W2Rh9Ga (P4/mmm)
functional: r²SCAN
E_above_hull: 0.0 meV per atom
cohesive energy Ec: 5.97 eV atom⁻¹
total density of states (TDOS) at EF: 0.54 per eV per atom
bare linear specific-heat coefficient γb: 15.4 mJ/(mol K²)
crystallographic density Dx: 13.47 g cm⁻³
ΔHf (incl. SOC): -0.316 eV atom⁻¹

monoclinic intermetallic Ca2Ag2In3 (C2/m)
functional: r²SCAN
E_above_hull: 62 meV per atom
cohesive energy Ec: 2.83 eV atom⁻¹
total density of states (TDOS) at EF: 0.41 per eV per atom
bare linear specific-heat coefficient γb: 6.79 mJ/(mol K²)
crystallographic density Dx: 6.17 g cm⁻³

orthorhombic chromium iron boride Cr2FeB2 (Immm)
functional: r²SCAN
E_above_hull: 100 meV per atom
cohesive energy Ec: 5.04 eV atom⁻¹
total density of states (TDOS) at EF: 0.41 per eV per atom
bare linear specific-heat coefficient γb: 4.80 mJ/(mol K²)
crystallographic density Dx: 6.75 g cm⁻³

monoclinic thallium manganese plutonium selenide Tl3Mn2PuSe6 (C2/m)
functional: r²SCAN+rVV10
E_above_hull: 19 meV per atom
cohesive energy Ec: 3.72 eV atom⁻¹
total density of states (TDOS) at EF: 0.33 per eV per atom
bare linear specific-heat coefficient γb: 9.4 mJ/(mol K²)
crystallographic density Dx: 7.81 g cm⁻³
ΔHf (incl. SOC): -0.865 eV atom⁻¹